Simulation summary

Cu24PaAs7S32 [P-42m] by r2SCANh => density ρ 4.67 g/cm^3, energy above the convex hull of competing phases 24 meV per atom
CrF3 [R-3c] by r2SCAN+U => density ρ 3.90 g/cm^3 [expt.: density = 3.78 g/cm³ (specific gravity, anhydrous)]
amorphous Bi65Ta22W13 oxide by r2SCAN+rVV10 (remark: a learned potential made the glass) => density ρ 8.28 g/cm^3
CrGa [R-3m] by r2SCAN => density ρ 6.76 g/cm^3, energy above the convex hull of competing phases 108 meV per atom, cohesive energy 3.18 eV per atom, electronic DOS g(EF) 0.34 per eV per atom
Ni2Ge3O8 [R-3m] by r2SCAN+U => density ρ 5.48 g/cm^3, energy above the convex hull of competing phases 103 meV per atom
Si0.88Ge0.07B0.05O1.975 glass by r2SCAN+rVV10 (remark: a learned potential made the glass) => density ρ 2.359 g/cm^3, Young's modulus 69.215 GPa, average cation CN 3.951, bond length (mean) 1.620 Å, formation energy per atom (E_form) -2.861 eV per atom
Ge42Sb27Te31 glass by r2SCAN+rVV10 (remark: a learned potential made the glass) => density ρ 5.670 g/cm^3, Young's modulus 34.508 GPa, average atomic coordination 3.197, bond length (mean) 2.697 Å, formation energy per atom (E_form) 0.101 eV per atom
Sn0.65Ga0.35O1.825 glass by r2SCAN+rVV10 (remark: a learned potential made the glass) => density ρ 6.27 g/cm^3
BaAg2SiTeS3 [Cm] by r2SCAN+rVV10 => density ρ 5.06 g/cm^3
K4IClBr2 [I-4] by PBEsol => density ρ 2.010 g/cm^3, mean nearest-neighbor separation 3.105 Å, lattice parameter a 7.438 Å, lattice parameter c 14.29 Å, average K-site bond length (4 nearest neighbors) 3.184 Å
amorphous Fe90Nb5Ta5 by r2SCAN (remark: a learned potential made the glass; some cells are partly ordered) => density ρ 8.41 g/cm^3
YAg3P2S8 [C2/c] by r2SCAN+rVV10 => density ρ 4.00 g/cm^3, energy above the convex hull of competing phases -2 meV per atom, cohesive energy 3.92 eV per atom
K3YSi2O7 [P63/mcm] by r2SCAN => density ρ 3.09 g/cm^3, energy above the convex hull of competing phases -63 meV per atom, cohesive energy 5.71 eV per atom
TaSb2 [C2/m] by r2SCAN => density ρ 10.33 g/cm^3, energy above the convex hull of competing phases -55 meV per atom, cohesive energy 4.53 eV per atom, electronic DOS g(EF) 0.11 per eV per atom
wurtzite AlN [P63mc] by r2SCAN => density ρ 3.27 g/cm^3, cohesive energy 5.82 eV per atom [expt.: density = 3.26 g/cm³ (2H), cohesive energy = 263.6 kcal/mol]
amorphous Fe60P23Co17 by r2SCAN (remark: a learned potential made the glass) => density ρ 7.228 g/cm^3, average atomic coordination 12.1, bond length (mean) 2.546 Å, formation energy per atom (E_form) -0.143 eV per atom